Simulation summary

rhombohedral GeSi₁₁C₂ in R3m, substitutional O on the C site (site 1 of 2), 1 out of 6 by GFN1-xTB (tight binding) → DOS within ~0.4 eV of EF 0.210 states/eV per atom
trigonal Pt₂Ga₂Al in P3̄m1, substitutional Sn on the Ga site, 1 out of 18 by r²SCAN+SOC → DOS within ~0.4 eV of EF 0.181 states/eV per atom
Mg4AuCu in I422, Ag substituting for Cu, 1 in 4 by DFT (PBEsol) → DOS within ~0.4 eV of EF 0.360 states/eV per atom
rhombohedral SrLa₂Pd₉ in R3̄m, under 4 GPa pressure by DFT (PBEsol) → DOS within ~0.4 eV of EF 0.574 states/eV per atom
Zr4NiGa in I422, Mn substituting for Ni, 1 in 4 by DFT (PBEsol) → DOS within ~0.4 eV of EF 1.167 states/eV per atom, spin polarisation in the vicinity of the Fermi level -2.26 %, total spin magnetic moment of the cell 1.192 μ_B, maximum local spin moment 1.549 μ_B
monoclinic Mg₂Pd₅Au₅ in C2/m by TASK → DOS within ~0.4 eV of EF 0.316 states/eV per atom
hexagonal Ta₂Nb₂VN₅ in P6̄m2, neutral Nb vacancy defect, supercell of 40 atoms by DFT (PBEsol) → DOS within ~0.4 eV of EF 0.244 states/eV per atom
hexagonal Sr₄Zn₂AlSi₅ in P6̄m2, neutral Si vacancy defect (site 2 of 4), supercell of 36 atoms by DFT (r2SCAN) → DOS within ~0.4 eV of EF 0.303 states/eV per atom
tetragonal MgHfZr₆ in P4/mmm, substitutional Y on the Zr site (next to 4 Hf and 8 Zr), 1 out of 24 by DFT (r2SCAN) → DOS within ~0.4 eV of EF 1.157 states/eV per atom
tetragonal PtRuNi₂Si₂ in P4mm by hybrid DFT (HSE06) → DOS within ~0.4 eV of EF 0.407 states/eV per atom
tetragonal NbV₂In in P4/mmm by r²SCAN-L → DOS within ~0.4 eV of EF 0.885 states/eV per atom, E_mix (ref. Nb₃In and V₃In, both P4/mmm) 36.07 meV per atom
orthorhombic MgRuZn in Amm2 by DFT (LDA) → DOS within ~0.4 eV of EF 0.742 states/eV per atom